DFT results

Hg1 K2 Se4 Si1 (space group I-42m, no. 121) was studied in BLYP, where its cell volume V equals 493.2 Å³ and its number of formula units Z equals 2.
Within DFT-PBE, Nb1 O6 Sr2 Ti1 (space group P4/mmm, no. 123) is found to have a volume of the conventional unit cell of 128.1 Å³ and a number of atoms in the cell of 10.
ScInAl2N4 (space group P-4m2) was studied in DFT-r2SCAN, where its unit cell volume (8 atoms) equals 100.8 Å³.
Within r2SCAN+U, KMnO4 (space group I-42m) is found to have a volume of the conventional unit cell (Z = 2) of 211.7 Å³ and a volume per atom of 17.64 Å³.
Within PET-MAD-S 1.6 (machine-learned potential), Ag5 Cu1 Ge2 (space group Pm, no. 6) is found to have a unit cell volume of 132.7 Å³ and a number of formula units Z of 1.
Ba3 Mo1 N3 (space group Cmcm, no. 63) was studied in DFT-r2SCAN, where its unit cell volume (28 atoms) equals 627.1 Å³.
Within DFT-r2SCAN, GdPtSn (space group Pnma) is found to have a unit cell volume (12 atoms) of 266.6 Å³.
Within revPBE, 3C-silver is found to have a unit cell volume of 73.70 Å³ and a number of atoms in the cell of 4.